{"formula": "Sn2NbLa", "sg": "C2/m, #12", "xc": "r²SCAN", "unit cell volume (Z = 24) [Å³]": 2545, "volume per atom [Å³]": 26.51}
{"formula": "ZnPdLaSi2", "sg": "I-4m2, #119", "xc": "r2SCAN+SOC", "unit cell volume (Z = 2) [Å³]": 182.0}